DFT results

Formula, Symmetry, Method, Result
CuS2, Pnnm, r²SCAN, unit-cell volume 98.22 Å³; number of formula units Z 2; volume per atom 16.37 Å³
BaIrRh2In4, C2/m, r²SCAN, unit-cell volume 362.1 Å³; number of atoms in the cell 16